Computed values

trigonal NiAg2CuIn2 in P3m1 ((0001) in-plane biaxial strain of -4.5%) was studied in PBEsol+DMFT, where its highest long-lived on-site d-electron moment in the paramagnetic (PM) phase equals 0.057 μB, its largest instantaneous d-electron local moment equals 0.931 μB and its quasiparticle mass renormalisation equals 1.166.
Ca5B3N6 in Im-3m was studied in r2SCAN meta-GGA, where its average Bader volume of Ca equals 12.9 Å^3, its average Bader volume of B equals 3.7 Å^3 and its average Bader volume of N equals 20.4 Å^3.
CsAuSe3 in C2/c was studied in r2SCAN+rVV10, where its shortest Se–Se bond length equals 2.40 Å, its Au–Se nearest-neighbor distance equals 2.42 Å and its Cs–Se nearest-neighbor distance equals 3.54 Å.
Within r2SCAN+rVV10, monoclinic Rb2YPuSe4 in P2/m is found to have a conduction-band effective mass along b of 3.7 mₑ.
monoclinic Sr2GeSb2 in P2_1/c was studied in r2SCAN+rVV10, where its hole mass 20° off the ab-plane normal equals 0.62 mₑ, its hole effective mass along b equals 0.74 mₑ and its hole effective mass along a direction 14° from [10−1] equals 1.4 mₑ.
Within r2SCAN meta-GGA, Li2AgSn in F-43m is found to have an unscreened Drude ħω_p of 6.59 eV, an energy of the lowest plasmon mode of 2.24 eV, a width of the transparency window above the plasmon of 0.43 eV, a plasmonic quality factor −ε_1/ε_2 at 633 nm of 3.3, a solar absorptance at zero transmittance of 30 % and a daylight transmittance of a 10 nm film of 88 %.
HoB6 in Pm-3m was studied in r2SCAN meta-GGA, where its shear modulus G equals 81.5 GPa, its E-modulus equals 213 GPa, its Poisson's ratio ν equals 0.31, its volumetric mass density equals 5.63 g/cm³, its B equals 182 GPa and its Ranganathan–Ostoja-Starzewski anisotropy index equals 5.8. When HoB6 (Pm-3m) is measured, the density is 5.56 g/cm³ (cubic).
Sm2SnS5 in Pbam was studied in r2SCAN meta-GGA, where its Sn–S nearest-neighbor distance equals 2.57 Å and its Sm–S nearest-neighbor distance equals 2.78 Å.
cubic ZnSnF6 in Fm-3m was studied in r2SCAN meta-GGA, where its theoretical band-gap energy equals 4.38 eV.
AgInGa2 in P21/m was studied in r2SCAN meta-GGA, where its hyperbolic bandwidth equals 0.00 eV and its mean ε2 over 800–2500 nm (interband only, no Drude term) equals 52.
cubic Laves phase LuAl2 was studied in r2SCAN meta-GGA, where its shear modulus G equals 72.7 GPa, its E-modulus equals 172 GPa, its Poisson's ratio ν equals 0.19, its volumetric mass density equals 6.65 g/cm³, its B equals 91.3 GPa and its Ranganathan–Ostoja-Starzewski anisotropy index equals 0.05. In experiments on it, the density is 6.552 g/cm³ (X-ray density).
MgTi3Ru4 in R-3m was studied in SCAN+rVV10, where its DOS near E_F (about ±0.2 eV) equals 0.670 states/eV per atom.
Within DFT (PBEsol), rhombohedral Ti3Mo3IrAl in R3 is found to have a theoretical band-gap energy of 0.00 eV.
Within r2SCAN meta-GGA, rhombohedral PdZr3S6 in R-3 is found to have a Zr–S nearest-neighbor distance of 2.54 Å and a Pd–S nearest-neighbor distance of 2.59 Å.
Within r2SCAN meta-GGA, rhombohedral Cu3Rh3S8 in R-3m (remark: metallic, and in good metals electrons carry most of the heat) is found to have a Pugh ratio (K/G) of 3.81, a longitudinal wave velocity of 5.31 km/s, a transverse sound velocity of 2.34 km/s, an average acoustic velocity of 2.65 km/s, a Debye temperature of 308 K and a κ_L,min of 0.85 W/mK.
Within r2SCAN meta-GGA, tetragonal Tm2Cu2In in P4/mbm is found to have a TCR at room temperature of 0.35 % per K, a resistivity ρ at T = 77 K of 7.8 micro-ohm cm, a resistivity of a 8 nm nanowire along the most favorable of the three axes at room temperature of 29 micro-ohm cm, a current-weighted carrier mean free path ℓ (300 K) of 3.8 nm, a τ_Drude (300 K) of 7.4 fs and an electronic thermal conductivity from the Wiedemann–Franz law at room temperature of 19 W/mK.
Within r2SCAN meta-GGA, tetragonal AgIn8 in I4/mmm is found to have a shortest In–In bond length of 3.16 Å and an Ag–In nearest-neighbor distance of 3.22 Å.
HfCr2Al5 in I4/mmm was studied in r2SCAN meta-GGA, where its unscreened Drude ħω_p equals 3.12 eV, its smallest eigenvalue of the unscreened plasma frequency tensor equals 2.52 eV, its energy of the lowest plasmon mode equals 17.05 eV, its solar absorptance at zero transmittance equals 44 %, its daylight transmittance of a 10 nm film equals 19 % and its hyperbolic bandwidth equals 0.00 eV.
Within r2SCAN meta-GGA, Na5Zr2F13 in C2/m is found to have a one-dimensional rms displacement of Na atoms at 0 K of 0.068 Å, a one-dimensional rms displacement of Zr atoms at 0 K of 0.036 Å and a one-dimensional rms displacement of F atoms at 0 K of 0.067 Å.
Within r2SCAN meta-GGA, triclinic Sr2MnN3 in P-1 is found to have a heat of formation of -0.92 eV per atom.
Within r2SCAN meta-GGA, monoclinic In4AlP2Sb3 in C2 is found to have a theoretical band-gap energy of 0.00 eV.
orthorhombic MgZn2HgSe4 in Ama2 was studied in HSE06 hybrid DFT, where its heat of formation equals -0.86 eV per atom.
Within r2SCAN+rVV10, triclinic ScI4 in P-1 is found to have a V/N of 42.7 Å³ per atom.
Within HSE06 hybrid DFT, the V_Mg defect in trigonal Ca2MgO3 in P-3m1 (remark: further charges may be stable) is found to have an ε(1-/2+) − E_v of 0.66 eV, an E_c − ε(1-/2+) of 5.07 eV, an ε(2-/1-) − E_v of 1.01 eV and an E_c − ε(2-/1-) of 4.72 eV.
Within r2SCAN meta-GGA, rhombohedral Fe6Pd12Au in R-3 is found to have an on-site magnetic moment m_Fe of 3.39 μB.
Hf4Ir3Cu in Pmm2 was studied in r2SCAN meta-GGA, where its mean ε2 over 800–2500 nm (interband only, no Drude term) equals 41.
Within r2SCAN+rVV10, CrB(010) [Cmcm] on top of ScAl3(100) [Pm-3m] is found to have an interface separation energy of 5.40 J/m^2, a minimum interfacial distance of 2.30 Å and a contact potential difference Φ(CrB) − Φ(ScAl3) of -0.12 eV.
RbAcMo2O8 in P4/nnc was studied in r2SCAN meta-GGA, where its principal EFG component V_zz at the Rb site equals 3.96 ×10²¹ V/m², its Rb-site field-gradient asymmetry parameter equals 0.00, its Rb quadrupolar coupling magnitude equals 12.8 MHz, its Rb NQR frequency ν_NQR (highest line) equals 6.40 MHz, its principal EFG component V_zz at the Ac site equals 17.3 ×10²¹ V/m² and its Ac-site field-gradient asymmetry parameter equals 0.00.
tetragonal BaSrZn2 in P4/mmm was studied in r2SCAN meta-GGA, where its unscreened Drude ħω_p equals 4.51 eV, its smallest eigenvalue of the unscreened plasma frequency tensor equals 4.38 eV, its energy of the lowest plasmon mode equals 8.86 eV, its plasmonic quality factor −ε_1/ε_2 at 633 nm equals 0.62, its solar absorptance at zero transmittance equals 33 % and its daylight transmittance of a 10 nm film equals 37 %.
Within HSE06 hybrid DFT, tetragonal MnSnMoO6 in P4_2nm is found to have a maximum magnitude of the atomic-sphere moment μ(Mn) of 3.44 μB and a maximum magnitude of the atomic-sphere moment μ(Mo) of 0.53 μB.
Within r2SCAN+U, SrMgV(PO4)2 in P-1 is found to have a root-mean-square displacement of oxygen atoms along a at 298 K of 0.089 Å, a square root of the b-axis mean-square displacement of O at 298 K of 0.097 Å and an rms displacement of O along c at 298 K of 0.096 Å.
Within r2SCAN+rVV10 with HSE06 band edges, a thulium atom occupying a silver lattice site in Ag₂AlGaTe₄ in I4̄ (2a site, fractional coordinates 0, 0, 0, growth limit where the defect forms most readily) (remark: further charges may be stable) is found to have a formation energy at the VBM for charge state +2 of 0.86 eV, a formation energy at the VBM for charge state +1 of 2.02 eV and a formation energy at the VBM for charge state 0 of 3.45 eV.